formula & space group & measured & functional & calculated band gap E_g [eV] \\
\hline
ReBr2Cl2 & P2/m & - & HSE06+D3 & 1.27 \\
Cs3SCl & Pnma & - & DD-r²SCANH with spin-orbit coupling & 4.28 \\
CdGa2SiAs4 & I-42m & - & HSE06 hybrid DFT & 1.17 \\
La2GdO3 & P-3m1 & - & r2SCAN meta-GGA & 0.00 \\
Mo4FeB3 & I4/mcm & - & r2SCAN meta-GGA & 0.00 \\
Rb2KIrF6 & C2/m & - & HSE06 hybrid DFT & 4.78 \\
CaBi2TeO8 & Cmmm & - & HSE06 hybrid DFT & 0.00 \\
WO3 & P63cm & WO3 (P21/c): band gap = 2.7 eV & HSE06 hybrid DFT & 3.49 \\